phonons alone in PBEsol, at 300 K, with spin-orbit coupling run on hexagonal BaPt (P63/mmc, no. 194) finished: phonon-limited resistivity at 300 K, with spin-orbit coupling = 40.08 μΩ cm, mean free path of electrons at 300 K, with spin-orbit coupling = 16.6 nm
phonons alone in PBEsol, at 300 K, with spin-orbit coupling run on orthorhombic Li2PdPtH2 (Pmmm, no. 47) finished: phonon-limited resistivity at 300 K, with spin-orbit coupling = 3.79 μΩ cm, mean free path of electrons at 300 K, with spin-orbit coupling = 25.6 nm